Computed values

According to r2SCAN, Ti3Se4 (P63/m, No. 176) has a unit cell volume of 305.3 Å³ and a number of atoms in the cell of 14.

According to optB88-vdW, Y2CoPtC (P4/mmm, No. 123) has a unit cell volume of 87.97 Å³ and a number of formula units Z of 1.

At the PBEsol level, L12-ordered Fe3Pd shows a unit cell volume of 49.39 Å³, a number of formula units Z of 1 and a volume per atom of 12.35 Å³.

According to r2SCAN, Ti2NbIr (P42/mmc, No. 131) has a unit cell volume (8 atoms) of 128.7 Å³.

According to MACE-MPA-0+D3(BJ) (machine-learned potential), AlIn2GaO6 (R3, No. 146) has a unit cell volume (hexagonal axes, 30 atoms) of 323.3 Å³.

At the PBEsol level, La2Sc2Si2N (I4/mmm, No. 139) shows a unit cell volume (Z = 2) of 296.1 Å³ and a volume per atom of 21.15 Å³.

At the r2SCAN+D3(BJ) level, AlB3N2As2 (Pmm2, No. 25) shows a unit cell volume (8 atoms) of 114.2 Å³ and a volume per atom of 14.28 Å³.

According to BLYP, Hf3BC3 (P4/mmm) has a unit cell volume of 86.58 Å³ and a number of atoms in the cell of 7.

At the r2SCAN level, Zr2Ti4TaMoGe4 (I4mm, No. 107) shows a unit cell volume (24 atoms) of 404.6 Å³ and a volume per atom of 16.86 Å³.

According to SevenNet-0 (machine-learned potential), In2SnS (Cm) has a unit cell volume (Z = 2) of 264.9 Å³.

According to r2SCAN+rVV10, (O2)6Al12(F2)F46 (P-1, No. 2) has a unit cell volume (Z = 1) of 841.0 Å³.

According to PBEsol, Zr2SiGeO8 (I-4m2, No. 119) has a unit cell volume (24 atoms) of 272.1 Å³.